{"compound": "BaScZn10", "space_group": "Pmmm", "method": "DFT (r2SCAN)", "energy above hull [meV/atom]": 79, "cohesive energy [eV/atom]": 1.93, "states at Fermi level [per eV per atom]": 0.33, "unenhanced Sommerfeld coefficient [mJ/(mol K²)]": 9.4, "density [g/cm³]": 6.58}
{"compound": "tetragonal Ca3InGa2", "space_group": "P4/mmm", "method": "DFT (r2SCAN)", "energy above hull [meV/atom]": 42, "cohesive energy [eV/atom]": 2.90, "states at Fermi level [per eV per atom]": 0.42, "unenhanced Sommerfeld coefficient [mJ/(mol K²)]": 5.88, "density [g/cm³]": 4.05}
{"compound": "tetragonal Ca3YIn12", "space_group": "P4/mmm", "method": "DFT (r2SCAN)", "energy above hull [meV/atom]": 25, "cohesive energy [eV/atom]": 2.89, "states at Fermi level [per eV per atom]": 0.41, "unenhanced Sommerfeld coefficient [mJ/(mol K²)]": 15.5, "density [g/cm³]": 6.50}
{"compound": "rhombohedral Ag2NiNpO6", "space_group": "R-3", "method": "r2SCAN+U", "energy above hull [meV/atom]": 130, "states at Fermi level [per eV per atom]": 0.45, "unenhanced Sommerfeld coefficient [mJ/(mol K²)]": 10.5, "density [g/cm³]": 8.30, "states at Fermi level with spin-orbit coupling [per eV per atom]": 0.44}
{"compound": "orthorhombic LaZn2AsN", "space_group": "Cmcm", "method": "DFT (r2SCAN)", "energy above hull [meV/atom]": 68, "cohesive energy [eV/atom]": 3.62, "states at Fermi level [per eV per atom]": 0.14, "unenhanced Sommerfeld coefficient [mJ/(mol K²)]": 1.65, "density [g/cm³]": 6.96}
{"compound": "hexagonal Ni2AsS2", "space_group": "P63/mmc", "method": "r2SCAN+rVV10", "energy above hull [meV/atom]": 108, "cohesive energy [eV/atom]": 4.15, "states at Fermi level [per eV per atom]": 0.35, "unenhanced Sommerfeld coefficient [mJ/(mol K²)]": 4.05, "density [g/cm³]": 5.63}
{"compound": "trigonal Ta3CrAl2C2", "space_group": "P3m1", "method": "DFT (r2SCAN)", "energy above hull [meV/atom]": 99, "cohesive energy [eV/atom]": 6.67, "states at Fermi level [per eV per atom]": 0.33, "unenhanced Sommerfeld coefficient [mJ/(mol K²)]": 6.32, "density [g/cm³]": 10.1, "formation energy with spin-orbit coupling [eV/atom]": -0.453}
{"compound": "hexagonal Y3Ag5", "space_group": "P-62m", "method": "DFT (r2SCAN)", "energy above hull [meV/atom]": 70, "cohesive energy [eV/atom]": 3.59, "states at Fermi level [per eV per atom]": 0.58, "unenhanced Sommerfeld coefficient [mJ/(mol K²)]": 10.96, "density [g/cm³]": 7.33}
{"compound": "orthorhombic Sc2ZrNiAu2Al3", "space_group": "Amm2", "method": "DFT (r2SCAN)", "energy above hull [meV/atom]": 8, "cohesive energy [eV/atom]": 4.77, "states at Fermi level [per eV per atom]": 0.56, "unenhanced Sommerfeld coefficient [mJ/(mol K²)]": 11.97, "density [g/cm³]": 7.50, "formation energy with spin-orbit coupling [eV/atom]": -0.795}
{"compound": "monoclinic Sr5Au5Zn2", "space_group": "C2/m", "method": "DFT (r2SCAN)", "energy above hull [meV/atom]": 54, "cohesive energy [eV/atom]": 3.08, "states at Fermi level [per eV per atom]": 0.49, "unenhanced Sommerfeld coefficient [mJ/(mol K²)]": 13.9, "density [g/cm³]": 7.87, "formation energy with spin-orbit coupling [eV/atom]": -0.670}
{"compound": "tetragonal BaPd4As3", "space_group": "P4/mmm", "method": "DFT (r2SCAN)", "energy above hull [meV/atom]": 67, "cohesive energy [eV/atom]": 4.01, "states at Fermi level [per eV per atom]": 0.53, "unenhanced Sommerfeld coefficient [mJ/(mol K²)]": 9.92, "density [g/cm³]": 7.97}
{"compound": "cubic MnZn7", "space_group": "Fm-3m", "method": "DFT (r2SCAN)", "energy above hull [meV/atom]": 12, "cohesive energy [eV/atom]": 1.73, "states at Fermi level [per eV per atom]": 0.28, "unenhanced Sommerfeld coefficient [mJ/(mol K²)]": 5.20, "density [g/cm³]": 7.64}
{"compound": "Cs2Pd2UTe4", "space_group": "C2/m", "method": "r2SCAN+rVV10", "energy above hull [meV/atom]": 28, "cohesive energy [eV/atom]": 3.86, "states at Fermi level [per eV per atom]": 0.35, "unenhanced Sommerfeld coefficient [mJ/(mol K²)]": 7.29, "density [g/cm³]": 6.94, "formation energy with spin-orbit coupling [eV/atom]": -0.919}
{"compound": "rhombohedral Ni2SnSe3", "space_group": "R-3m", "method": "r2SCAN+rVV10", "energy above hull [meV/atom]": 94, "cohesive energy [eV/atom]": 3.87, "states at Fermi level [per eV per atom]": 0.42, "unenhanced Sommerfeld coefficient [mJ/(mol K²)]": 5.94, "density [g/cm³]": 6.80, "formation energy with spin-orbit coupling [eV/atom]": -0.302}
{"compound": "Mg12RuZn6", "space_group": "R-3", "method": "DFT (r2SCAN)", "energy above hull [meV/atom]": 45, "cohesive energy [eV/atom]": 1.95, "states at Fermi level [per eV per atom]": 0.29, "unenhanced Sommerfeld coefficient [mJ/(mol K²)]": 12.9, "density [g/cm³]": 3.67}
{"compound": "B2 LiHg", "method": "DFT (r2SCAN)", "energy above hull [meV/atom]": 0.0, "cohesive energy [eV/atom]": 1.40, "states at Fermi level [per eV per atom]": 0.29, "unenhanced Sommerfeld coefficient [mJ/(mol K²)]": 1.38, "density [g/cm³]": 9.61, "formation energy with spin-orbit coupling [eV/atom]": -0.416, "measured": "formation enthalpy -88 kJ/mol"}
{"compound": "YbAsS", "space_group": "Pnma", "method": "DFT (r2SCAN)", "energy above hull [meV/atom]": 103, "cohesive energy [eV/atom]": 4.15, "states at Fermi level [per eV per atom]": 1.36, "unenhanced Sommerfeld coefficient [mJ/(mol K²)]": 9.63, "density [g/cm³]": 7.18}
{"compound": "TaNbW", "space_group": "C2/m", "method": "DFT (r2SCAN)", "energy above hull [meV/atom]": 19, "cohesive energy [eV/atom]": 7.50, "states at Fermi level [per eV per atom]": 0.93, "unenhanced Sommerfeld coefficient [mJ/(mol K²)]": 6.60, "density [g/cm³]": 14.72, "formation energy with spin-orbit coupling [eV/atom]": -0.046}
{"compound": "BaMgPt2Si2", "space_group": "P-3m1", "method": "DFT (r2SCAN)", "energy above hull [meV/atom]": 53, "cohesive energy [eV/atom]": 4.95, "states at Fermi level [per eV per atom]": 0.41, "unenhanced Sommerfeld coefficient [mJ/(mol K²)]": 5.82, "density [g/cm³]": 8.22, "formation energy with spin-orbit coupling [eV/atom]": -0.856}
{"compound": "orthorhombic NdGa", "space_group": "Cmcm", "method": "DFT (r2SCAN)", "energy above hull [meV/atom]": 0.0, "states at Fermi level [per eV per atom]": 0.78, "unenhanced Sommerfeld coefficient [mJ/(mol K²)]": 3.70, "density [g/cm³]": 6.74, "net moment without 4f moments [μB per formula unit]": 0.28}
{"compound": "cubic ScPdPtAl", "space_group": "F-43m", "method": "DFT (r2SCAN)", "energy above hull [meV/atom]": 21, "cohesive energy [eV/atom]": 5.46, "states at Fermi level [per eV per atom]": 0.44, "unenhanced Sommerfeld coefficient [mJ/(mol K²)]": 4.16, "density [g/cm³]": 9.73, "formation energy with spin-orbit coupling [eV/atom]": -1.096}
{"compound": "orthorhombic Zr3NiO", "space_group": "Cmcm", "method": "DFT (r2SCAN)", "energy above hull [meV/atom]": 0.0, "cohesive energy [eV/atom]": 6.31, "states at Fermi level [per eV per atom]": 0.63, "unenhanced Sommerfeld coefficient [mJ/(mol K²)]": 7.40, "density [g/cm³]": 7.21}
{"compound": "Sc6Rh5Cu", "space_group": "Immm", "method": "DFT (r2SCAN)", "energy above hull [meV/atom]": 14, "cohesive energy [eV/atom]": 5.53, "states at Fermi level [per eV per atom]": 0.49, "unenhanced Sommerfeld coefficient [mJ/(mol K²)]": 13.9, "density [g/cm³]": 7.06}
{"compound": "tetragonal CeOsSi3", "space_group": "I4mm", "method": "DFT (r2SCAN)", "energy above hull [meV/atom]": 0.0, "cohesive energy [eV/atom]": 5.90, "states at Fermi level [per eV per atom]": 0.62, "unenhanced Sommerfeld coefficient [mJ/(mol K²)]": 7.30, "density [g/cm³]": 7.77, "formation energy with spin-orbit coupling [eV/atom]": -0.671}